DFT results

At the hybrid DFT (HSE06) level, BaLa₂Au [P4mm, no. 99] shows a min. optical phonon freq. at Γ (imag. as negative) of 44.05 cm⁻¹.
At the hybrid DFT (HSE06) level, Ag₂Zn₃Al₃ [R32, no. 155] shows a min. optical phonon freq. at Γ (imag. as negative) of 59.50 cm⁻¹.